[r²SCAN+rVV10] Ba2Pd3AuSb4 [P-4m2, No. 115], (0 0 1) face, outermost layer a half layer of Ba, subsurface Pd: workfunction = 1.73 eV
[rev-vdW-DF2] Pb3Bi2Se6 [R-3m]: minimum optical phonon frequency ω_min at the Γ point (imaginary modes negative) = 23.17 1/cm
[r²SCAN+rVV10] Fddd TiSi2(001) on P212121 BaGeO3(001), fit 2: shortest interfacial contact distance = 1.87 angstrom, interface dipole potential step ΔV = 2.42 eV
[DFT-r2SCAN] Co3WN5 [P3m1]: calculated bandgap energy = 0.00 eV
[DFT-r2SCAN] Fe3Co [Immm, No. 71], (0 1 1) face, outermost layer a half layer of Fe, subsurface Fe and Co: on-site magnetic moment μ of the outermost Fe atoms = 3.14 μB, on-site magnetic moment μ of the outermost Co atoms = 1.96 μB
[r²SCAN+rVV10] Pm-3m FeRh(100) on I4/mmm Ca4P2O(001): shortest interfacial contact distance = 2.45 angstrom, interface dipole potential step ΔV = 2.04 eV
[r²SCAN+rVV10] monoclinic As2Se3 [P21/c]: E_exf = 20.0 meV/Å^2
[DFT-r2SCAN] LuAgPb [P-62m, No. 189]: 400–700 nm absorption cross section per volume of a sphere in water in the small-particle limit = 10 μm²/μm³, 700–1350 nm absorption cross section per volume of a sphere in water in the small-particle limit = 3.5 μm²/μm³
[DFT-HSE06] spinel CdCr2Se4 [Fd-3m]: calculated min. direct gap = 1.65 eV; vs expt.: band gap 1.3 eV (spinel, 298 K, approximate)
[DFT-r2SCAN] Am(HF)(BF4)2F [P21/m]: magnetization M = 0.43 Bohr magnetons per atom
[DFT-PBEsol] β-Li3PO4 [Pmn21]: ε(0) = 5.5
[DFT-r2SCAN] K3EuGe3O8(OH)2 [Pnma]: volume magnetization μ_0M = 0.24 T
[r²SCAN with spin–orbit coupling] YCuHfS4 [Imma], holes (remark: The undoped crystal's own electrons and holes change the coefficient by 10 μV/K or more up to 10¹⁹ per cm³ at 600 K and up to 10²⁰ at 900 K, and the second set's often at heavier doping and lower temperature too. Those values, of which some even have their sign reversed, hang on the gap, and on giving electrons and holes the same relaxation time. r2SCAN usually makes a gap too narrow. HSE06 gives these bands a gap of 0.99 eV): S at carrier concentration 1e+18 cm⁻³ and T = 600 K = -21 μV K⁻¹, S at carrier concentration 1e+19 cm⁻³ and T = 600 K = 320 μV K⁻¹, S at carrier concentration 1e+20 cm⁻³ and T = 600 K = 219 μV K⁻¹, S at carrier concentration 1e+21 cm⁻³ and T = 600 K = 105 μV K⁻¹
[DFT-r2SCAN] MgCd6S7 [R3m, No. 160]: E_f = -0.92 eV/atom
[r²SCAN+rVV10 shifted to the HSE06 gap] RaGdAgSe3 [Cmcm, No. 63]: refractive index n (λ → ∞) = 2.56, ε_∞ = 6.54, index of refraction at 589 nm = 2.76, Δn (long-wavelength limit) = 0.066, double refraction for 589 nm light = 0.095, direct optical absorption onset E_onset at 1 μm⁻¹ = 2.65 eV
[r²SCAN+rVV10] TlPuS2 [R-3m, No. 166]: electron eff. mass (ab plane) = 7.4 m0
[DFT-r2SCAN] Al3O3(PO4) [R3m, No. 160] (remark: signs depend on the cell's orientation): ionic Pockels tensor component r22^ion = 0.71 pm/V, ionic Pockels tensor component r13^ion = 0.62 pm/V, ionic Pockels tensor component r51^ion = 0.40 pm/V, ionic Pockels tensor component r33^ion = 0.13 pm/V
[DFT-r2SCAN] La2MgRh4Sb3 [P-4m2, No. 115]: plasma frequency = 2.82 eV, root-mean-square Fermi velocity = 3.53 ×10⁵ m/s, product of resistivity and mean free path = 24.4 ×10⁻¹⁶ Ω m², smallest intraband plasma frequency = 1.87 eV, largest intraband plasma frequency = 3.19 eV, resistivity × MFP along the best axis = 19.1 ×10⁻¹⁶ Ω m²
[DFT-r2SCAN] RbScTeSe [P1]: calculated density = 4.519 g cm⁻³, average nearest-neighbor distance = 2.955 angstrom, unit-cell parameter a = 7.235 angstrom, b = 7.238 angstrom, unit cell dimension c = 8.545 angstrom, average distance from Te to its 3 nearest neighbors = 2.963 angstrom
[r²SCAN with HSE06's shift] amorphous Si0.53B0.47O0.976N0.526 (remark: a learned potential made the glass): calculated E_g (Tauc) = 5.151 eV, index of refraction at 633 nm = 1.660
[r²SCAN+rVV10] yttrium antimonide (100) deposited on hafnium silicate (110) (remark: this method failed a lab check: work of separation): work of separation W_sep = 0.76 J m-2
[r²SCAN+rVV10] NaLa4Se5 [I4/m, No. 87]: plasma frequency = 3.74 eV, root-mean-square Fermi velocity = 6.21 ×10⁵ m/s, product of resistivity and mean free path = 22.5 ×10⁻¹⁶ Ω m², smallest intraband plasma frequency = 3.26 eV, largest intraband plasma frequency = 4.54 eV, resistivity × MFP along the best axis = 15.4 ×10⁻¹⁶ Ω m²
[DFT-r2SCAN] LaNi2SnSb [P4/nmm, No. 129]: real permittivity ε′ at 633 nm = 1.7, imaginary part of the dielectric constant at a wavelength of 633 nm = 15
[DFT-r2SCAN] CdBeS2 [Pna2_1, No. 33]: C44 = 32.6 GPa, C55 = 27.6 GPa, C66 = 36.5 GPa
[DFT-r2SCAN] AuScOSe [P2221]: convex hull distance ΔE_hull = 104 meV per atom, atomization energy per atom = 5.15 eV/atom, calculated density = 7.06 g cm⁻³, formation energy with SOC = -1.937 eV/atom
[SevenNet-l3i5 (machine-learned potential)] Sn4Pb2S3Te3 [P2/m, No. 10]: mean atomic volume = 30.1 Å^3/atom
[r²SCAN with HSE06 band edges] CaY2S4 [Pnma, No. 62], V(Y), site 4c at 0.39 0.25 0.92, in the growth that favours it most (remark: further charges may be stable): defect formation energy at the valence band maximum (q = +3) = 1.68 eV, defect formation energy at the valence band maximum (q = +2) = 1.84 eV, defect formation energy at the valence band maximum (q = +1) = 2.17 eV, defect formation energy at the valence band maximum (q = -1) = 4.09 eV, defect formation energy at the valence band maximum (q = -2) = 5.07 eV, defect formation energy at the valence band maximum (q = -3) = 6.28 eV
[DFT-r2SCAN] Rb2LiVO4 [Cmc21]: C44 = 9.6 GPa, C55 = 1.9 GPa, C66 = 6.4 GPa
[DFT-r2SCAN] BaCa2YPt [P4/mmm]: volume magnetization μ_0M = 0.015 T, DOS spin polarization at E_F = 13 %
[DFT-r2SCAN] Nb3Ge2 [P4/mbm, No. 127]: superconducting T_c for a Coulomb pseudopotential of 0.10 = 10 K, superconducting T_c for a Coulomb pseudopotential of 0.16 = 6.6 K
[DFT-HSE06] ditantalum silicide [I4/mcm, No. 140]: mean atomic volume = 16.0 Å^3/atom
[DD-RSH-CAM] bismuth orthoborate [P2_1/c, No. 14], H(i): transition level (−1/+1) above E_v = 3.70 eV, transition level (−1/+1) below E_c = 1.68 eV